Computed values

CuVO3 in Fmmm by r2SCAN+rVV10 -> unit-cell volume 586.8 Å³, number of formula units Z 8
Cs3SbS3 in P213 by r2SCAN+rVV10 -> volume of the conventional unit cell 1066 Å³, number of atoms in the cell 28
AuCu3-type ScIn3 by r²SCAN -> unit cell volume (Z = 1) 90.17 Å³
RbTaF6 in Fm-3m by HSE06 -> volume of the conventional unit cell (32 atoms) 853.8 Å³
ThSnI6 in P-31c by r2SCAN+rVV10 -> cell volume 694.9 Å³, number of atoms in the cell 16
ilmenite MgSnO3 by PBEsol -> volume of the conventional unit cell (hexagonal axes) 340.3 Å³, number of atoms in the cell 30
WO3 in R3c by r²SCAN -> unit cell volume (hexagonal axes) 323.5 Å³, number of formula units Z 6
NiCoS2 in P-3m1 by MACE-MPA-0 (machine-learned potential) -> unit cell volume (4 atoms) 52.31 Å³
Ni2InGe in Fm-3m by PBEsol -> conventional cell volume (16 atoms) 220.2 Å³, volume per atom 13.76 Å³
IrSbTe in P213 by HSE06 -> unit cell volume 262.5 Å³, number of atoms in the cell 12, volume per atom 21.88 Å³
Zr2PtAl3 in P3m1 by r2SCAN+SOC -> unit-cell volume (Z = 1) 108.5 Å³, volume per atom 18.09 Å³
CsRbLiInCl6 in R3m by PBEsol -> unit cell volume (hexagonal axes) 1607 Å³, number of formula units Z 6, volume per atom 26.79 Å³